We ran r2SCAN+rVV10 on glassy 56ZnO-44SnO2 (mol%) (remark: a learned potential made the glass) and found that its Cahill-Pohl minimum thermal conductivity at 300 K is 0.95 W/(m K), its Cahill-Pohl minimum thermal conductivity at high temperature is 1.1 W/(m K), its longitudinal speed of sound is 5.14 km/s and its transverse speed of sound is 2.59 km/s.
When Mn3TiO8 [P63mc, hexagonal] is calculated with r2SCAN+U shifted to the HSE06 gap, the onset of direct absorption at 1 per μm is 3.43 eV, the computed onset above band gap is 0.09 eV, the onset of direct absorption at 10 per μm is 3.67 eV, the direct absorption at 589 nm is 0.00 per μm and the efficiency of an ideal solar cell 0.5 μm thick by direct absorption is 1.5 %.
We ran r2SCAN+rVV10 on AuPSe [Pca21] and found that its electron mass within layers is 0.28 m_e, its electron density of states mass is 0.57 m_e, its effective density of conduction states at 300 K is 1.1e+19 per cm³, its distance to the next conduction band is 0.24 eV, its hole mass is 0.52 m_e and its hole mass within layers is 0.70 m_e.
When tetragonal TeO2(110)/trigonal La2O3(0001) is calculated with r2SCAN+rVV10, the work of separation is 0.70 J/m², the shortest distance across is 2.03 Å and the interface dipole is 0.34 eV.
We ran DFT (r2SCAN) on Ti3In2Ga [Cmmm, orthorhombic] and found that its elastic constant (C44) is 89.0 GPa, its elastic constant (C55) is 90.8 GPa and its elastic constant (C66) is 77.6 GPa.
We ran r2SCAN+rVV10 on Cmcm ScGe2(001) on P4/mmm K2PdCl4(111) (remark: this method failed a lab check: work of separation) and found that its work of separation is 1.13 J/m².
We ran DFT (LDA) on Ba3HfSnPbO9 [P3m1, trigonal] (remark: doubtful: it includes the strain energy of another functional's geometry) and found that its energy of formation is -2.85 eV/atom.
When Sr2Pb3 [P4/mbm, tetragonal] is calculated with DFT (r2SCAN), the states at Fermi level with spin-orbit coupling is 0.46 per eV per atom.
When Sr3Mn2O6 [I4/mmm, tetragonal] is calculated with r2SCAN with spin–orbit coupling, the orbital moments (spins along c, Mn) is -0.024 μB.
We ran DFT (r2SCAN) on Hf2CoIr [P4/mmm, tetragonal] and found that its field gradient's asymmetry (Hf) is 0.00, its field gradient Vzz (Co) is 1.53 ×10²¹ V/m² and its field gradient's asymmetry (Co) is 0.00.
When AgCo2F6 [P-1, triclinic] (at 300 K) is calculated with r2SCAN+U, the median free path (heat carriers) is 10 nm, the median speed (heat carriers) is 2.1 km/s and the median lifetime (heat carriers) is 4.3 ps.
We ran hybrid DFT (HSE06) on Ag4PbBi [F-43m, cubic] and found that its energy of formation is 0.02 eV/atom.
We ran DFT (r2SCAN) on LaYSc2In4 [R-3m, rhombohedral] and found that its elastic constant (C11) is 112 GPa, its elastic constant (C12) is 44.5 GPa, its elastic constant (C13) is 30.1 GPa, its elastic constant (C33) is 125 GPa, its elastic constant (C44) is 19.8 GPa and its elastic constant (C14) is -19.4 GPa.
When WNi2Zn [P4/mmm, tetragonal] is calculated with DFT (r2SCAN), the volume is 12.3 Å³/atom.
When ZrIn2Al [I4/mmm, tetragonal] (on the lattice of ZrIn2Ga) is calculated with DFT (PBEsol), the density of states within about 0.2 eV of the Fermi level is 0.321 states/eV per atom, the mean Fermi velocity is 6.589 10⁵ m/s, the Drude plasma energy (mean over directions) is 4.572 eV, the Drude plasma energy (in the basal plane) is 4.721 eV, the Drude plasma energy (along c) is 4.258 eV and the resistivity times mean free path, ρλ (mean over directions) is 18.00 10⁻¹⁶ Ω m².
We ran r2SCAN+U+rVV10 shifted to the HSE06 gap on MnScCl6 [C2, monoclinic] and found that its refractive index at long wavelengths is 2.01, its electronic permittivity is 4.03, its refractive index at 589 nm is 2.10, its birefringence at long wavelengths is 0.160, its birefringence at 589 nm is 0.340 and its onset of direct absorption at 1 per μm is 1.61 eV.
When the point defect Pb(Tl) (site 2 of 2) in NaTl3Cu4Te2O12 [C2/m, monoclinic] (1 in 6) is calculated with HSEsol (remark: not the ground state), the computed widest gap near the Fermi level is 2.401 eV, the computed gap between filled and empty levels is 0.000 eV, the net spin moment of the cell is 7 μB and the largest spin moment on one atom is 0.688 μB.
When MgPb3Sn2Se6 [P3m1, trigonal] (+1.8% shear strain between [11-20] and [1-100]) is calculated with hybrid DFT (HSE06), the computed smallest direct gap is 0.384 eV.
When P63mc AlN(10-10) on P3121 Te(10-10) is calculated with r2SCAN+rVV10, the work of separation is 0.729 J/m², the shortest distance across is 2.07 Å and the interface dipole is 0.172 eV.
When mobile electrons in Li3BP2O8 [P-1, triclinic] is calculated with HSE06 with spin–orbit coupling, the Seebeck coefficient at 300 K (doping 1e+18 per cm³) is -431 μV/K, the Seebeck coefficient at 300 K (doping 1e+19 per cm³) is -238 μV/K and the Seebeck coefficient at 300 K (doping 1e+20 per cm³) is -83 μV/K.
We ran DFT (r2SCAN) on RbNi2Se3 [R-3m] and found that its hole mass (in the ab plane) is 1.7 m_e and its hole mass (along c) is 4.2 m_e.
When RuGaF6 [R-3] is calculated with DFT (PBEsol), the bulk modulus is 43 GPa.
We ran DFT (r2SCAN) on Cu2Ge2AsP3 [C2, monoclinic] and found that its interband ε2 (3 eV) is 8.4 and its interband ε2 (5 eV) is 12.
We ran DFT (r2SCAN) on Na3GaNp3S8 [R-3m, rhombohedral] and found that its states at Fermi level with spin-orbit coupling is 0.16 per eV per atom.